When the lithium europium sulfide Li5EuS4 (R-3m) is calculated with r²SCAN (remark: the magnetic order is undecided), the maximum atomic magnetic moment μ_max is 6.27 μB, the magnetic polarization J is 0.38 T and the magnitude of the spin polarization at the Fermi level is 100 %.

We ran GW (G0W0@PBEsol) on K2Te (Fm-3m) (-1% biaxial strain in the (001) plane) and found that its computed energy gap is 3.68 eV.

We ran r2SCAN+rVV10 on Ag1 Na1 Po6 (Pm-3m) and found that its computed energy gap is 0.00 eV.

We ran r²SCAN on barium fluorotitanate (BaTiF6) (R-3m) and found that its V/N is 14.3 Å3/atom.

When the potassium beryllium aluminum fluoride KBeAlF6 (C2) is calculated with r2SCAN+rVV10, the V/N is 13.0 Å3/atom.

When AgTaB2O6 (Pmn21) is calculated with r²SCAN, the net spin moment is 0.00 μ_B/atom.

We ran PBE on intermetallic Li2CaSn (P63/mmc) and found that its ρ_calc is 2.77 g/cm^3, its formation energy ΔEcp relative to the most competing phases is 139 meV/atom, its cohesive energy (E_coh) is 2.45 eV atom⁻¹ and its electronic DOS g(EF) is 0.03 per eV per atom.

Experimentally, BeTe (F-43m) has a hole mobility of 20 cm²/(V s) (zincblende, 298 K). We ran PBEsol on HSE06 bands + SOC on B3 beryllium telluride and found that its 300 K electron mobility averaged over x, y and z is 447.8 cm²/Vs and its μh (300 K, directional average) is 611.7 cm²/Vs.

When Na3GdO3 (Pm-3m) is calculated with r²SCAN, the ρ_calc is 4.39 g/cm^3, the formation energy ΔEcp relative to the most competing phases is 17 meV/atom and the cohesive energy (E_coh) is 4.50 eV atom⁻¹.

Measurements on BeO (P63mc) find a linear thermal expansion coefficient of 9 10⁻⁶/K (average value). Measurements on BeO (bromellite, P63mc) find a Grüneisen parameter of 1.27 (298 K). When beryllium monoxide (BeO) (P42/mnm) is calculated with PBEsol (remark: doubtful), the directionally averaged linear coefficient of thermal expansion (CTE) at 300 K is 4.292 ppm/K and the overall Grueneisen parameter (T = 300 K) is 0.859.

We ran r²SCAN on AlB2-type scandium diboride (P6/mmm) (shear strain of +1.5% between the [11-20] and [1-100] directions) and found that its EPC constant λ is 0.320 and its electron mean free path λ (300 K) is 13.44 nm.

When SiO2: α-quartz with 1 F, 1 N and 3 H added, in charge state −1, structure 32fa68 is calculated with PBEsol, the energy relative to the initial configuration is -0.76 eV.

When the rubidium copper fluoride Rb2CuF4 (I4/mmm) is calculated with r²SCAN, the ρ_calc is 4.38 g/cm^3, the formation energy ΔEcp relative to the most competing phases is 20 meV/atom and the cohesive energy (E_coh) is 3.80 eV atom⁻¹.

When ordered Ta0.5Nb0.5Mo (P4/mmm) is calculated with PBEsol, the bulk elastic modulus is 241 GPa.

In the lab, NbC (Fm-3m) at ambient pressure shows a bulk modulus of 296 GPa. When B1 columbium carbide (external pressure of 2 GPa) is calculated with PBEsol, the bulk elastic modulus is 330 GPa.

We ran HSE06 on ZnGa2SiN4 (I-42m) and found that its ΔHf is -0.70 eV atom⁻¹.